DFT results

According to DFT-r2SCAN, MgBaO2 (space group P3_121) has an isochoric specific heat at 298 K of 0.423 J/(g K).
At the DFT-PBEsol level, In2Te (space group Cmcm) (P = 4 GPa) shows a volume of 26.7 Å³/atom.
At the r²SCAN+U level, CoNiLi2F6 (space group R3) shows an electron density of states mass of 46 m_e, an effective density of conduction states at 300 K of 7.9e+21 per cm³, a distance to the next conduction band of its spin of 1.01 eV, a distance to the conduction bottom of the other spin of 0.26 eV, a hole mass of 15 m_e and a hole density of states mass of 16 m_e.
According to r²SCAN+rVV10, In2NbCl6 (space group P21/c) has a mean electron mass of 4.50 m_e.